DFT results

PBEsol+DMFT gives a neutral helium interstitial (He_i) in O6RuTeTl (P312, no. 149) (27-atom supercell) a largest paramagnetic-state d-shell local moment at long times of 0.888 μB and a largest equal-time local magnetic moment of any d shell of 1.673 μB.
r²SCAN+rVV10 with HSE06 band edges predicts that a chlorine atom occupying a sulfur lattice site (Cl_S) in alpha-germanium monosulfide has a (+/−) level relative to the valence band maximum of 1.35 eV and a (+/−) level's depth below the conduction band minimum of 0.34 eV.
r²SCAN+U+rVV10 predicts that TlIn2CrBr6 (P21/c) has a per-atom electron population of the occupied Cr(3d) states of 4.5, a barycentre of the filled part of the Cr 3d band referenced to the valence band edge Ev of -2.97 eV, a per-atom electron population of the occupied Br(4p) states of 5.3 and a barycentre of the filled part of the Br 4p band referenced to the valence band edge Ev of -2.62 eV.
r²SCAN gives Ba5Mn5O14 (Ama2, no. 40) a ρ of 6.03 g/cm^3, a signed distance to the hull of all other phases (positive above) of -1 meV atom⁻¹ and a cohesive energy of the solid of 5.37 eV per atom.
r²SCAN gives Pd5CuZn4 (P4/mmm) a free-carrier plasma energy without interband screening of 6.34 eV, a minimum unscreened plasma energy over polarizations of 5.41 eV, a −ε′/ε″ (633 nm) of 0.67, a solar absorptance at zero transmittance of 33 %, a visible transmittance T_vis at a film thickness of 10 nm of 35 % and a width of the hyperbolic region of 0.00 eV.
r²SCAN+rVV10 gives CdCl6Rb4 (R-3c, no. 167) a C11 of 31.5 GPa, a C12 of 13.2 GPa, a C13 of 12.2 GPa, a C33 of 41.3 GPa, a C44 of 12.6 GPa and a C14 of -0.6 GPa.
r²SCAN predicts that Ge2MgRh2 (P21/m, no. 11) has a free-carrier plasma frequency of 3.50 eV, a r.m.s. Fermi speed of 4.15 ×10⁵ m/s, a bulk resistivity × electron mean free path of 18.1 ×10⁻¹⁶ Ω m², a lowest free-carrier plasma energy of 2.86 eV, a highest plasma frequency ωp in any direction of 4.12 eV and a product of resistivity and electron mean free path along the most favourable axis of 12.8 ×10⁻¹⁶ Ω m².
r²SCAN+rVV10 predicts that C18H10Cl2N2 (P21/c, no. 14) has a per-atom electron population of the occupied C(2p) states of 2.7, a barycentre of the filled part of the C 2p band referenced to the valence band edge Ev of -5.47 eV, a per-atom electron population of the occupied H(1s) states of 0.6, a barycentre of the filled part of the H 1s band referenced to the valence band edge Ev of -6.85 eV, a per-atom electron population of the occupied N(2p) states of 3.6 and a barycentre of the filled part of the N 2p band referenced to the valence band edge Ev of -6.53 eV.
MS0 gives AlC3Cr2Ti2 MAX phase (remark: doubtful: it includes the strain energy of another functional's geometry) a ΔHf of -0.45 eV per atom.
r²SCAN+rVV10 predicts that BiSbPo (P3m1) has a modulus of elasticity in shear of 22 GPa and a tensile modulus of 56 GPa.
r²SCAN+rVV10 gives C4PaTh3 (R-3m, no. 166) an average volume per atom of 18.5 Å³/atom.
r²SCAN gives Mg2O5W (Cmcm, no. 63) (at a temperature of 300 K) a volumetric specific heat at constant volume of 2.55 MJ/(m³ K) and a cubic force at classical thermal amplitudes (% of harmonic) of 15.
r²SCAN+rVV10 gives AlMnSi (F222, no. 22) a total magnetic moment per atom of 0.00 μB per atom.
r²SCAN with spin–orbit coupling predicts that holes in the valence band of MgN2Ti (R-3m, no. 166) (remark: The undoped crystal's own electrons and holes change the coefficient by 10 μV/K or more up to 10¹⁸ per cm³ at 600 K and up to 10¹⁹ at 900 K, and the second set's often at heavier doping and lower temperature too. Those values hang on the gap, and on giving electrons and holes the same relaxation time. r2SCAN usually makes a gap too narrow. HSE06 gives these bands a gap of 1.27 eV) has a highest power factor normalised by the relaxation time at room temperature with a Seebeck coefficient of magnitude no less than 100 microvolts per K of 8.5 ×10¹⁰ W/(m K² s).
HSE gives Sr7CaCo3Fe5O24 (Cm) a calculated VBM–CBM gap of 0.00 eV.
r²SCAN with spin–orbit coupling predicts that IrPS (P21/c, no. 14) has a VB spin splitting of 0.00 meV, a valence-band spin-splitting coefficient α of 0.00 eV Å, a spin splitting of the conduction band of 0.00 meV and a coefficient α of the linear-in-k spin splitting in the conduction band of 0.00 eV Å.